| Crystal | Space group | System | Method | Magnetic-ion contribution to the states at the poorer edge of the DMFT gap (0 if there is no gap or a wide band sets it) [%] | Electronic heat capacity coefficient by DMFT [mJ/(mol K²)] |
|---|---|---|---|---|---|
| ZrTiSi2 | Pmc21 | double counting: fixed, bands: r2scan, kelvin: 600 | r2SCAN+DMFT at 600 K with a fixed double counting | 0.00 | 2.668 |
| NbNiAs2 | #62 | - | PBEsol+DMFT at 600 K with a fixed double counting | 0.00 | 4.08 |
| Ti4BeBi2 | #140 | - | r2SCAN+DMFT at 600 K with a fixed double counting | 0.00 | 34.44 |
| D022 VAl3 | I4/mmm | - | r2SCAN+DMFT at 600 K with a fixed double counting | 0.00 | 2.12 |
| Ti4GaC2 | #63 | - | r2SCAN+DMFT at 600 K with a fixed double counting | 0.00 | 9.59 |
| LiY12Co6 | #204 | - | PBEsol+DMFT at 600 K with a fixed double counting | 0.00 | 61.0 |
| Ti2Co3RhIn2 | P42/mcm | - | r2SCAN+DMFT at 600 K with a fixed double counting | 0.00 | 39.2 |
| V5Ga2C3 | #166 | - | r2SCAN+DMFT at 600 K with a fixed double counting | 0.00 | 14 |
| Sc4MgMn | #216 | double counting: fixed, bands: r2scan, kelvin: 600 | r2SCAN+DMFT at 600 K with a fixed double counting | 0.00 | 40.2 |
| La12Co6Pb | #204 | - | r2SCAN+DMFT at 600 K with a fixed double counting | 0.00 | 19.6 |
| V8Al3 | C2/m | - | r2SCAN+DMFT at 600 K with a fixed double counting | 0.00 | 33.1 |
| Hf3Fe3Ga2Si | #189 | double counting: fixed, bands: pbesol, kelvin: 600 | PBEsol+DMFT at 600 K with a fixed double counting | 0.00 | 30.6 |